Calculations on WKF6 in P-1, triclinic with r2SCAN+U yield an average spin moment per W atom including induced moments of 1 μ_B.